Within HSE06, Ba3NSn [P21/c] is found to have a volume of the conventional unit cell (20 atoms) of 678.6 Å³ and a volume per atom of 33.93 Å³.

Within r2SCAN, cubic Laves phase Ru2Sm is found to have a cell volume V (24 atoms) of 434.9 Å³.

Pb2TiTeO6 [P4mm] was studied in r2SCANh, where its volume of the conventional unit cell (Z = 1) equals 152.2 Å³.

AsSbSeTe2 [Cm] was studied in PBE+D3(BJ), where its volume of the unit cell equals 550.5 Å³ and its number of atoms in the cell equals 20.

O6PtSr2V [Fm-3m] was studied in PBEsol, where its cell volume V (40 atoms) equals 478.8 Å³.

Within PBEsol, GeNi2V [P63/mmc] is found to have a conventional cell volume (8 atoms) of 97.52 Å³.

Within PET-OMat-S (machine-learned potential), Cs2InCrCl6 [Fm-3m] (remark: not the ground state) is found to have a unit-cell volume (Z = 4) of 1264 Å³.

BiBr3 [P21/c] was studied in PET-OMat-S+D3(BJ) (machine-learned potential), where its volume of the unit cell equals 283.3 Å³, its number of formula units Z equals 2 and its volume per atom equals 35.41 Å³.

Within r2SCAN, Hf2WVO8 [Cmmm] is found to have a unit-cell volume (Z = 2) of 285.0 Å³.

P4Re [Pbca] was studied in r2SCAN, where its unit-cell volume equals 630.0 Å³, its number of atoms in the cell equals 40 and its volume per atom equals 15.75 Å³.

kesterite Cu2ZnSnSe4 [I-4] was studied in PET-OMat-S+D3(BJ) (machine-learned potential), where its volume of the conventional unit cell equals 365.8 Å³, its number of formula units Z equals 2 and its volume per atom equals 22.86 Å³.

Al3Bi3GaP [Cm] was studied in r2SCAN, where its unit-cell volume (Z = 2) equals 460.9 Å³.

Within GFN1-xTB (tight binding), Pb2SeTe [R-3m] is found to have a conventional cell volume (hexagonal axes) of 335.1 Å³ and a number of formula units Z of 3.

Within r2SCAN, GeNi2Sc2 [I4/mmm] is found to have a volume of the unit cell of 168.1 Å³, a number of atoms in the cell of 10 and a volume per atom of 16.81 Å³.

Within OFR2, B19 VPt [Pmma] is found to have a unit cell volume (Z = 2) of 55.44 Å³ and a volume per atom of 13.86 Å³.

Within r2SCAN, O6OsPb2 [P21/c] is found to have a cell volume V of 280.3 Å³, a number of atoms in the cell of 18 and a volume per atom of 15.57 Å³.

Within r2SCAN, AlLi3Pd [R-3m] is found to have a conventional cell volume (hexagonal axes) of 443.1 Å³, a number of atoms in the cell of 30 and a volume per atom of 14.77 Å³.

H2Ni3Zn3Zr3 [P-62m] was studied in r2SCAN, where its unit cell volume (11 atoms) equals 143.1 Å³ and its volume per atom equals 13.01 Å³.

AlNb2Ru6Ti3 [C2/m] was studied in PBEsol, where its cell volume (24 atoms) equals 346.5 Å³.

Within optB86b-vdW, BaOs2O6 [P-31m] is found to have a unit cell volume (Z = 1) of 136.2 Å³ and a volume per atom of 15.14 Å³.

Within HSE06, Nb3Au [Pm-3n] is found to have a unit cell volume (8 atoms) of 140.7 Å³.

C4CdHgN4S4 [I-4] was studied in r2SCAN, where its conventional cell volume (28 atoms) equals 572.3 Å³ and its volume per atom equals 20.44 Å³.

Within r2SCAN+rVV10, Ruddlesden-Popper Ca3O7Ti2 is found to have a cell volume of 566.4 Å³ and a number of formula units Z of 4.

Within MACE-MPA-0 (machine-learned potential), Al2LaO6Y [Imm2] is found to have a cell volume V (20 atoms) of 216.9 Å³ and a volume per atom of 10.84 Å³.

CaCu3GeO12Si3 [R-3] was studied in PBEsol, where its unit-cell volume (hexagonal axes, 60 atoms) equals 517.8 Å³ and its volume per atom equals 8.631 Å³.

CMn2Si2Zr2 [I4/mmm] was studied in SevenNet-l3i5 (machine-learned potential), where its volume of the conventional unit cell (Z = 2) equals 200.1 Å³.

BaIr2P2 [C2/c] was studied in r2SCAN, where its volume of the conventional unit cell equals 400.0 Å³, its number of atoms in the cell equals 20 and its volume per atom equals 20.00 Å³.

Within PBEsol, V [Im-3m] is found to have a unit-cell volume (2 atoms) of 25.93 Å³.

AgCu3Hf4Mg4Zn4 [P-43m] was studied in PBEsol, where its unit cell volume (16 atoms) equals 262.9 Å³ and its volume per atom equals 16.43 Å³.

Within MACE-MPA-0 (machine-learned potential), CSi3 [C2] is found to have a volume of the unit cell (16 atoms) of 246.6 Å³.

As2PdU [P4/nmm] was studied in MACE-MPA-0 (machine-learned potential), where its volume of the unit cell equals 155.0 Å³, its number of formula units Z equals 2 and its volume per atom equals 19.38 Å³.

CdMgTe6Zn4 [P3m1] was studied in WC, where its unit cell volume (Z = 1) equals 366.7 Å³.